| Formula | Symmetry | Functional | r2SCAN E_g w/o SOC [eV] |
|---|---|---|---|
| orthorhombic AgBiSF₂ | Cmcm | r²SCAN | 2.47 |
| orthorhombic Y₂SiO₄S | Pbcm | r²SCAN | 3.02 |